First-principles data

| compound | space group | system | functional | remark | electron work function [eV] |
|---|---|---|---|---|---|
| Pt3Ag7 | - | (110) film, ≈9-Å-thick layer, film plane {111} in the underlying cubic frame, outermost Ag exchanged for Au | BEEF-vdW | - | 5.45 |
| Co4Pt3Pd2Ni | P4/mmm | (110) surface, 3.8 Å film | HSE06 | - | 4.91 |
| Ta2S | - | V substituting for Ta (13-fold site) in a sheet, 6.25% V | PBEsol | doubtful | 4.03 |
| (110)-oriented LaYAu4 surface | P4/mmm, No. 123 | film 10.6 angstroms in thickness | mTASK | - | 2.46 |
| Co8Zn | I4/mmm | (110) surface, ending in Co2Zn over 3 Co | r2SCAN | - | 4.34 |
| (131)-oriented Ti6C3N2 surface | C2/m, No. 12 | Ti6C3N2-terminated, with Ti6C3N2 beneath | r2SCAN | - | 3.50 |
| (100)-oriented Fe6Ga2Al surface | C2/m, No. 12 | film 3.9 angstroms in thickness | r2SCAN | doubtful: the cells may differ in a second way, such as a distortion that only some of them made, so their differences needn't come from the stated change | 3.90 |
| (10-14)-oriented Fe2IrPd surface | R-3m, No. 166 | - | r2SCAN | - | 4.98 |
| (100)-oriented HfCoSi surface | I4/mmm, No. 139 | film 3.7 angstroms in thickness | r2SCAN+rVV10 | - | 4.57 |
| Y3ZnGa2 | - | (110) film, thickness of about 10 Å, with substitution of the outermost Ga by Al | r2SCAN | - | 3.50 |
| (001)-oriented TiTa4W3 surface | Pmmm, No. 47 | W-terminated, with Ta beneath | r2SCAN | - | 4.84 |
| (100)-oriented CuNi4S8 surface | F-43m, No. 216 | - | r2SCAN | - | 5.64 |